Compound	Symmetry	Case	Method	Remark	Result
beta-SrCN2	-	N_i center	r²SCAN with HSE06 band edges	-	zero-phonon line for electron capture in charge state 0 2.39 eV; Franck-Condon shift dFC for capture of an electron by a center of charge 0 1.46 eV; mean phonon energy of the q → q − 1 electron-capture transition with q = 0 86 meV; classical nonradiative multiphonon (NMP) barrier for electron capture in charge state 0 0.15 eV; PL band maximum ħω_max for radiative capture of a CBM electron in charge state 0 0.93 eV; 300 K emission peak width (FWHM) for capture of a CBM electron by the 0 charge state 0.86 eV
alpha-MoO3	Pnma	Ta on Mo's site	DFT-HSE06	further charges may be stable	zero-phonon line for electron capture in charge state 0 1.95 eV; Franck-Condon shift dFC for capture of an electron by a center of charge 0 1.30 eV; mean phonon energy of the q → q − 1 electron-capture transition with q = 0 72 meV; Huang–Rhys factor S (lower bound, electron capture, q = 0) 18.0; classical nonradiative multiphonon (NMP) barrier for electron capture in charge state 0 0.08 eV
ordered Ga0.2Al0.8Sb	Imm2	Sb_i center	r²SCAN+rVV10 with HSE06 band edges	-	zero-phonon line for electron capture in charge state 0 0.80 eV; Franck-Condon shift dFC for capture of an electron by a center of charge 0 0.13 eV; mean phonon energy of the q → q − 1 electron-capture transition with q = 0 24 meV; Huang–Rhys factor S (lower bound, electron capture, q = 0) 5.2; classical nonradiative multiphonon (NMP) barrier for electron capture in charge state 0 0.90 eV; PL band maximum ħω_max for radiative capture of a CBM electron in charge state 0 0.67 eV
MgGeN2	I-42d	Ge on N's site	r²SCAN with HSE06 band edges	-	zero-phonon line energy E_ZPL for capture of a hole by the defect with charge -1 2.79 eV; Franck–Condon shift for hole capture at charge -1 0.49 eV; ⟨ħω⟩ (h⁺ capture, initial q = -1) 66 meV; lower-bound estimate of the Huang–Rhys parameter S for hole trapping in charge state -1 7.4; emission maximum assuming radiative hole capture by a center of charge -1 2.30 eV
ZnInGaO4	Cmcm	Mg on Ga's site	r²SCAN with HSE06 band edges	further charges may be stable	zero-phonon line for electron capture in charge state 0 1.47 eV; Franck-Condon shift dFC for capture of an electron by a center of charge 0 0.95 eV; mean phonon energy of the q → q − 1 electron-capture transition with q = 0 46 meV; Huang–Rhys factor S (lower bound, electron capture, q = 0) 20.7; classical nonradiative multiphonon (NMP) barrier for electron capture in charge state 0 0.07 eV
Ag1 Ga1 Ge1 S4	I-4	Fe_Ga center	r²SCAN with HSE06 band edges	further charges may be stable	zero-phonon line energy E_ZPL for capture of a hole by the defect with charge -1 1.72 eV; Franck–Condon shift for hole capture at charge -1 0.16 eV; emission maximum assuming radiative hole capture by a center of charge -1 1.56 eV; photoluminescence linewidth at 300 K for recombination of a valence-band hole with the defect in charge state -1 0.21 eV
TeSe3O	P1	N on O's site, site 1a at 0.33 0.8 0.02	r²SCAN+rVV10 with HSE06 band edges	further charges may be stable	zero-phonon line for electron capture in charge state 0 1.57 eV; Franck-Condon shift dFC for capture of an electron by a center of charge 0 0.53 eV; mean phonon energy of the q → q − 1 electron-capture transition with q = 0 16 meV; Huang–Rhys factor S (lower bound, electron capture, q = 0) 33.5; classical nonradiative multiphonon (NMP) barrier for electron capture in charge state 0 0.51 eV; PL band maximum ħω_max for radiative capture of a CBM electron in charge state 0 1.04 eV
barium platinum titanium oxide (Ba4PtTi2O10)	Cmce	Nb_Ti center	r²SCAN with HSE06 band edges	-	zero-phonon line energy E_ZPL for capture of a hole by the defect with charge -1 2.24 eV
strontium gold oxide (SrAu2O4)	I41/a	Cl_O center	r²SCAN with HSE06 band edges	-	zero-phonon line energy E_ZPL for capture of a hole by the defect with charge 0 2.36 eV; Franck–Condon shift for hole capture at charge 0 0.30 eV; ⟨ħω⟩ (h⁺ capture, initial q = 0) 55 meV; lower-bound estimate of the Huang–Rhys parameter S for hole trapping in charge state 0 5.5; emission maximum assuming radiative hole capture by a center of charge 0 2.06 eV
La2 O7 Si2	C2/m	As_Si center	r²SCAN with HSE06 band edges	-	zero-phonon line for electron capture in charge state 0 3.21 eV; Franck-Condon shift dFC for capture of an electron by a center of charge 0 1.78 eV; mean phonon energy of the q → q − 1 electron-capture transition with q = 0 66 meV; Huang–Rhys factor S (lower bound, electron capture, q = 0) 27.1; classical nonradiative multiphonon (NMP) barrier for electron capture in charge state 0 0.28 eV; PL band maximum ħω_max for radiative capture of a CBM electron in charge state 0 1.42 eV
columbite-type MgV2O6	Pbcn	Mg vacancy	r²SCAN with HSE06 band edges	-	zero-phonon line for electron capture in charge state +2 2.13 eV; classical nonradiative multiphonon (NMP) barrier for electron capture in charge state +2 0.10 eV
O2 Pr2 Te1	I4/mmm	Vac_Te center	r²SCAN with HSE06 band edges	further charges may be stable	zero-phonon line energy E_ZPL for capture of a hole by the defect with charge +1 1.65 eV; Franck–Condon shift for hole capture at charge +1 0.46 eV; ⟨ħω⟩ (h⁺ capture, initial q = +1) 29 meV; lower-bound estimate of the Huang–Rhys parameter S for hole trapping in charge state +1 16.1; classical activation barrier to radiationless hole capture at a centre of charge +1 0.77 eV; emission maximum assuming radiative hole capture by a center of charge +1 1.19 eV
GeSi2O6	C2/c	interstitial Ge	r²SCAN with HSE06 band edges	further charges may be stable	zero-phonon line for electron capture in charge state +2 3.46 eV; Franck-Condon shift dFC for capture of an electron by a center of charge +2 1.71 eV; PL band maximum ħω_max for radiative capture of a CBM electron in charge state +2 1.75 eV; 300 K emission peak width (FWHM) for capture of a CBM electron by the +2 charge state 0.79 eV
LiTa3O8	C2/c	F on O's site, site 8f at 0.15 0.05 0.06	r²SCAN with HSE06 band edges	further charges may be stable	zero-phonon line energy E_ZPL for capture of a hole by the defect with charge 0 4.60 eV; Franck–Condon shift for hole capture at charge 0 1.07 eV; ⟨ħω⟩ (h⁺ capture, initial q = 0) 72 meV; lower-bound estimate of the Huang–Rhys parameter S for hole trapping in charge state 0 14.8; classical activation barrier to radiationless hole capture at a centre of charge 0 2.92 eV; emission maximum assuming radiative hole capture by a center of charge 0 3.53 eV
β-V2O5	P21/m	Va_O center, site 2e at 0.68 0.25 0.0	r²SCAN+rVV10 with HSE06 band edges	further charges may be stable	zero-phonon line energy E_ZPL for capture of a hole by the defect with charge +1 2.12 eV; Franck–Condon shift for hole capture at charge +1 0.71 eV; ⟨ħω⟩ (h⁺ capture, initial q = +1) 80 meV; lower-bound estimate of the Huang–Rhys parameter S for hole trapping in charge state +1 8.8; classical activation barrier to radiationless hole capture at a centre of charge +1 0.71 eV; emission maximum assuming radiative hole capture by a center of charge +1 1.42 eV
Al1 Ge1 O3	P-31m	F_O center	r²SCAN with HSE06 band edges	further charges may be stable	zero-phonon line energy E_ZPL for capture of a hole by the defect with charge -1 3.30 eV; Franck–Condon shift for hole capture at charge -1 1.10 eV; ⟨ħω⟩ (h⁺ capture, initial q = -1) 62 meV; lower-bound estimate of the Huang–Rhys parameter S for hole trapping in charge state -1 17.9; classical activation barrier to radiationless hole capture at a centre of charge -1 1.09 eV; emission maximum assuming radiative hole capture by a center of charge -1 2.19 eV
Bi4V2O11	Cm	interstitial H	r²SCAN with HSE06 band edges	further charges may be stable; The perfect crystal gains by a distortion that a defect or a carrier set off in another calculation, so it is probably unstable at 0 K, and these numbers are for the undistorted form	zero-phonon line energy E_ZPL for capture of a hole by the defect with charge 0 2.79 eV; Franck–Condon shift for hole capture at charge 0 0.96 eV; ⟨ħω⟩ (h⁺ capture, initial q = 0) 64 meV; classical activation barrier to radiationless hole capture at a centre of charge 0 0.88 eV; emission maximum assuming radiative hole capture by a center of charge 0 1.83 eV; photoluminescence linewidth at 300 K for recombination of a valence-band hole with the defect in charge state 0 0.63 eV
Rb2In2(Te4O10)(TeO3)2	P-1	N on O's site, site 2i at 0.23 0.57 0.73	r²SCAN with HSE06 band edges	-	zero-phonon line for electron capture in charge state 0 2.91 eV; Franck-Condon shift dFC for capture of an electron by a center of charge 0 1.09 eV; mean phonon energy of the q → q − 1 electron-capture transition with q = 0 48 meV; Huang–Rhys factor S (lower bound, electron capture, q = 0) 22.9; classical nonradiative multiphonon (NMP) barrier for electron capture in charge state 0 0.76 eV; PL band maximum ħω_max for radiative capture of a CBM electron in charge state 0 1.82 eV
O2 Sc1 Se1 Y1	P21/m	O_Se center	r²SCAN with HSE06 band edges	-	zero-phonon line energy E_ZPL for capture of a hole by the defect with charge -1 2.83 eV; Franck–Condon shift for hole capture at charge -1 0.65 eV; ⟨ħω⟩ (h⁺ capture, initial q = -1) 45 meV; lower-bound estimate of the Huang–Rhys parameter S for hole trapping in charge state -1 14.4; classical activation barrier to radiationless hole capture at a centre of charge -1 1.85 eV; emission maximum assuming radiative hole capture by a center of charge -1 2.19 eV
Li1 N3 Si2	Cmc21	Vac_Li center	r²SCAN with HSE06 band edges	further charges may be stable	zero-phonon line for electron capture in charge state 0 5.19 eV; Franck-Condon shift dFC for capture of an electron by a center of charge 0 0.89 eV; mean phonon energy of the q → q − 1 electron-capture transition with q = 0 92 meV; Huang–Rhys factor S (lower bound, electron capture, q = 0) 9.7; classical nonradiative multiphonon (NMP) barrier for electron capture in charge state 0 5.17 eV; PL band maximum ħω_max for radiative capture of a CBM electron in charge state 0 4.29 eV
Hf1 O7 Si2 Sn1	C2	Hf_Sn center	r²SCAN with HSE06 band edges	further charges may be stable	zero-phonon line energy E_ZPL for capture of a hole by the defect with charge 0 3.04 eV; Franck–Condon shift for hole capture at charge 0 1.02 eV; ⟨ħω⟩ (h⁺ capture, initial q = 0) 53 meV; classical activation barrier to radiationless hole capture at a centre of charge 0 0.99 eV; emission maximum assuming radiative hole capture by a center of charge 0 2.02 eV; photoluminescence linewidth at 300 K for recombination of a valence-band hole with the defect in charge state 0 0.62 eV
Ag1 As1 O4 Zn1	I-4	Mn_Zn center	r²SCAN with HSE06 band edges	-	zero-phonon line for electron capture in charge state +1 1.81 eV; Franck-Condon shift dFC for capture of an electron by a center of charge +1 0.94 eV; mean phonon energy of the q → q − 1 electron-capture transition with q = +1 69 meV; classical nonradiative multiphonon (NMP) barrier for electron capture in charge state +1 0.21 eV; PL band maximum ħω_max for radiative capture of a CBM electron in charge state +1 0.88 eV; 300 K emission peak width (FWHM) for capture of a CBM electron by the +1 charge state 0.64 eV
ordered Hg0.25Cd0.75Cl2	R-3m	Vac_Cl center, site 18h at 0.16 0.84 0.58	r²SCAN+rVV10 with HSE06 band edges	-	zero-phonon line for electron capture in charge state 0 1.92 eV; Franck-Condon shift dFC for capture of an electron by a center of charge 0 1.65 eV; mean phonon energy of the q → q − 1 electron-capture transition with q = 0 12 meV; Huang–Rhys factor S (lower bound, electron capture, q = 0) 139.6; classical nonradiative multiphonon (NMP) barrier for electron capture in charge state 0 0.01 eV
Fr2ZrW3O12	C2	W vacancy, site 2b at 0 0.48 0.5	r²SCAN with HSE06 band edges	further charges may be stable	zero-phonon line for electron capture in charge state +1 2.29 eV; Franck-Condon shift dFC for capture of an electron by a center of charge +1 1.51 eV; PL band maximum ħω_max for radiative capture of a CBM electron in charge state +1 0.78 eV; 300 K emission peak width (FWHM) for capture of a CBM electron by the +1 charge state 0.76 eV
barium lanthanum zinc sulfide (BaLa2ZnS5)	I4/mcm	Li_Zn center	r²SCAN with HSE06 band edges	-	zero-phonon line for electron capture in charge state 0 2.13 eV; Franck-Condon shift dFC for capture of an electron by a center of charge 0 0.63 eV; mean phonon energy of the q → q − 1 electron-capture transition with q = 0 24 meV; Huang–Rhys factor S (lower bound, electron capture, q = 0) 26.4; classical nonradiative multiphonon (NMP) barrier for electron capture in charge state 0 0.88 eV; PL band maximum ħω_max for radiative capture of a CBM electron in charge state 0 1.50 eV
ordered BaSe0.5S0.5	R-3m	Eu_Ba center	r²SCAN+rVV10 with HSE06 band edges	-	zero-phonon line for electron capture in charge state +1 1.81 eV; Franck-Condon shift dFC for capture of an electron by a center of charge +1 0.40 eV; mean phonon energy of the q → q − 1 electron-capture transition with q = +1 20 meV; Huang–Rhys factor S (lower bound, electron capture, q = +1) 20.1; classical nonradiative multiphonon (NMP) barrier for electron capture in charge state +1 1.25 eV; PL band maximum ħω_max for radiative capture of a CBM electron in charge state +1 1.41 eV
cristobalite-type BAsO4	-	N_O center	r²SCAN with HSE06 band edges	further charges may be stable	zero-phonon line energy E_ZPL for capture of a hole by the defect with charge -1 3.61 eV; Franck–Condon shift for hole capture at charge -1 1.08 eV; ⟨ħω⟩ (h⁺ capture, initial q = -1) 101 meV; lower-bound estimate of the Huang–Rhys parameter S for hole trapping in charge state -1 10.7; classical activation barrier to radiationless hole capture at a centre of charge -1 1.48 eV; emission maximum assuming radiative hole capture by a center of charge -1 2.53 eV
strontium vanadium oxide (Sr2V2O7)	C2/m	Mo_V center	r²SCAN with HSE06 band edges	-	zero-phonon line energy E_ZPL for capture of a hole by the defect with charge 0 3.77 eV; Franck–Condon shift for hole capture at charge 0 0.74 eV; ⟨ħω⟩ (h⁺ capture, initial q = 0) 92 meV; lower-bound estimate of the Huang–Rhys parameter S for hole trapping in charge state 0 8.0; classical activation barrier to radiationless hole capture at a centre of charge 0 3.13 eV; emission maximum assuming radiative hole capture by a center of charge 0 3.03 eV
Pr2(HPO3)3·H2O	P21/c	Pr_i center	r²SCAN with HSE06 band edges	-	zero-phonon line energy E_ZPL for capture of a hole by the defect with charge +2 4.10 eV; Franck–Condon shift for hole capture at charge +2 1.07 eV; ⟨ħω⟩ (h⁺ capture, initial q = +2) 69 meV; classical activation barrier to radiationless hole capture at a centre of charge +2 2.17 eV; emission maximum assuming radiative hole capture by a center of charge +2 3.04 eV; photoluminescence linewidth at 300 K for recombination of a valence-band hole with the defect in charge state +2 0.69 eV
Ge1 O4 Ti1	Cmmm	N_O center, site 4h at 0.2 0 0.5	r²SCAN with HSE06 band edges	-	zero-phonon line for electron capture in charge state 0 1.49 eV; Franck-Condon shift dFC for capture of an electron by a center of charge 0 1.16 eV; mean phonon energy of the q → q − 1 electron-capture transition with q = 0 68 meV; Huang–Rhys factor S (lower bound, electron capture, q = 0) 17.2; classical nonradiative multiphonon (NMP) barrier for electron capture in charge state 0 0.02 eV
Al2 Ge1 O6 Sr1	C2/c	Al_Ge center	r²SCAN with HSE06 band edges	further charges may be stable	zero-phonon line for electron capture in charge state 0 3.46 eV; Franck-Condon shift dFC for capture of an electron by a center of charge 0 1.45 eV; mean phonon energy of the q → q − 1 electron-capture transition with q = 0 67 meV; Huang–Rhys factor S (lower bound, electron capture, q = 0) 21.7; classical nonradiative multiphonon (NMP) barrier for electron capture in charge state 0 0.70 eV; PL band maximum ħω_max for radiative capture of a CBM electron in charge state 0 2.02 eV
CdGa4Sb4Se	R3m	O on Sb's site, site 3a at 0 0 0.95	r²SCAN+rVV10 with HSE06 band edges	-	zero-phonon line for electron capture in charge state 0 0.53 eV; Franck-Condon shift dFC for capture of an electron by a center of charge 0 0.37 eV; mean phonon energy of the q → q − 1 electron-capture transition with q = 0 9 meV; Huang–Rhys factor S (lower bound, electron capture, q = 0) 41.1; classical nonradiative multiphonon (NMP) barrier for electron capture in charge state 0 0.02 eV